We ran r2SCAN+rVV10 on SbScTe$_{3}$ (Pnma) and found that its unit cell volume is 649.0 Å³, its number of formula units Z is 4 and its volume per atom is 32.45 Å³.
We ran PET-OMat-S (machine-learned potential) on Si$_{4}$TiVZr$_{2}$ (Pmm2) and found that its unit cell volume (8 atoms) is 129.1 Å³.
When CuNiS$_{2}$Se$_{2}$ (P2/m) is calculated with DFT-PBEsol, the unit cell volume (Z = 1) is 100.1 Å³ and the volume per atom is 16.69 Å³.
We ran DFT-PBE on As$_{2}$CaPd$_{2}$ (I4/mmm) and found that its unit cell volume is 194.7 Å³ and its number of atoms in the cell is 10.
When 6H-perovskite Ba$_{3}$Ir$_{2}$LiO$_{9}$ is calculated with DFT-r2SCAN, the unit cell volume (30 atoms) is 414.9 Å³ and the volume per atom is 13.83 Å³.
We ran MACE-MPA-0 (machine-learned potential) on MnP-type GeNi and found that its unit cell volume (Z = 4) is 109.7 Å³.
We ran MACE-MPA-0 (machine-learned potential) on NiPdSi$_{2}$ (P2$_{1}$/m) and found that its unit cell volume is 107.1 Å³ and its number of atoms in the cell is 8.
We ran PET-OMAD-S (machine-learned potential) on Pb$_{4}$SeTe$_{3}$ (Pm$\bar{3}$m) and found that its unit cell volume is 258.6 Å³ and its number of formula units Z is 1.